{"compound": "YVxFe1−xO3 (x = 0.75)", "space_group": "Pnma", "system": "substitutionally disordered alloy", "method": "hybrid DFT (HSE06)", "theoretical Eg [eV]": 2.14}
{"compound": "P20S3", "space_group": "Pc", "method": "hybrid DFT (HSE06)", "theoretical Eg [eV]": 1.20}
{"compound": "WTaMoRu", "space_group": "P4mm", "method": "hybrid DFT (HSE06)", "theoretical Eg [eV]": 0.00}
{"compound": "ordered Cs0.5K0.5TiO6I", "space_group": "C2", "system": "under biaxial strain of +1.6% in the (001) plane", "method": "DFT (r2SCAN)", "theoretical Eg [eV]": 2.50}
{"compound": "In4Al3P4Bi3", "space_group": "R3m", "method": "WC", "theoretical Eg [eV]": 0.00}
{"compound": "AgNi2AlO4", "space_group": "I-42m", "system": "+1.2% biaxial strain in the (110) plane", "method": "r2SCAN+rVV10", "theoretical Eg [eV]": 0.61}
{"compound": "Ta2Cd4O9", "space_group": "P-3c1", "method": "QSGW", "theoretical Eg [eV]": 5.35}
{"compound": "Ce2TlCs3Te6", "space_group": "C2/m", "method": "hybrid DFT (HSE06)", "theoretical Eg [eV]": 0.97}
{"compound": "YPt6Sb", "space_group": "P4/mmm", "method": "DFT (PBEsol)", "theoretical Eg [eV]": 0.00}
{"compound": "C4H10O3S", "space_group": "P21/c", "method": "hybrid DFT (HSE06)", "theoretical Eg [eV]": 6.08}
{"compound": "ordered Hf0.5Zr0.5Se1.75Te0.25", "space_group": "Cm", "system": "uniaxial strain ε = +2% along [001]", "method": "MGGAC", "theoretical Eg [eV]": 0.32}
{"compound": "Pt3PdTe5Se3", "space_group": "R3", "method": "sX-LDA", "theoretical Eg [eV]": 0.00}
{"compound": "TaGaLi4O6", "space_group": "C2", "method": "hybrid DFT (HSE06)", "theoretical Eg [eV]": 5.81}
{"compound": "MnCa2I6", "space_group": "P-31m", "system": "at 2 GPa", "method": "CAM-B3LYP", "theoretical Eg [eV]": 6.53}
{"compound": "BiInCa2Sb", "space_group": "P2_1/m", "method": "hybrid DFT (HSE06)", "theoretical Eg [eV]": 0.00}
{"compound": "Na3LaTi2Nb2O12", "space_group": "C2", "method": "DFT (r2SCAN)", "theoretical Eg [eV]": 2.60}
{"compound": "Al2InAg3Se6", "space_group": "I-4", "system": "at 2 GPa", "method": "B3PW91", "theoretical Eg [eV]": 2.10}
{"compound": "bismuth oxide iodate (BiO(IO3))", "space_group": "Pca2_1", "method": "hybrid DFT (HSE06)", "theoretical Eg [eV]": 3.82, "observed": "optical gap = 3.17 eV (powder, indirect, hydrothermal 72 h, 52 nm crystallites, diffuse reflectance Tauc plot)"}
{"compound": "Ga2AlMo3Sb3", "space_group": "Fmm2", "system": "ε_biax = -2.4% in the (100) plane, all other strains zero", "method": "WC", "theoretical Eg [eV]": 0.00}
{"compound": "CoSI", "space_group": "C2/m", "method": "r2SCAN+rVV10", "theoretical Eg [eV]": 0.55}
{"compound": "C7H6N6O6", "space_group": "P-1", "method": "hybrid DFT (HSE06)", "theoretical Eg [eV]": 2.71}
{"compound": "Cu2FeGe3", "space_group": "Cmmm", "method": "SOGGA", "theoretical Eg [eV]": 0.00}
{"compound": "C7H6As2", "space_group": "P2_1", "method": "GW (G₀W₀@PBEsol)", "theoretical Eg [eV]": 3.43}
{"compound": "strontium carbonate (SrCO3)", "space_group": "Cmcm", "method": "DD-RSH-CAM with spin-orbit coupling", "theoretical Eg [eV]": 8.79}
{"compound": "TiAl2BaO6", "space_group": "R-3", "system": "ordered, space group R-3, 67% unlike pairs", "method": "hybrid DFT (HSE06)", "theoretical Eg [eV]": 5.10}
{"compound": "H4CuO2Cl2", "space_group": "Pmna", "system": "at 2.5 GPa", "method": "PBEsol0", "theoretical Eg [eV]": 3.96}
{"compound": "InPdCuLa", "space_group": "R3m", "system": "cell parameters taken from LaPtPdIn", "method": "DFT (r2SCAN)", "theoretical Eg [eV]": 0.00}
{"compound": "thiourea (CH4N2S)", "space_group": "P2_12_12", "method": "HSE12s+SOC", "theoretical Eg [eV]": 4.30}
{"compound": "RuMn", "space_group": "P-6m2", "method": "DFT (r2SCAN)", "theoretical Eg [eV]": 0.00}
{"compound": "Zn2Ni3Ge", "space_group": "P-3m1", "method": "DFT (r2SCAN)", "theoretical Eg [eV]": 0.00}
{"compound": "InYSe3", "space_group": "Pnma", "method": "hybrid DFT (HSE06)", "theoretical Eg [eV]": 1.20}
{"compound": "RhZr2Mg", "space_group": "P4mm", "method": "DFT (r2SCAN)", "theoretical Eg [eV]": 0.00}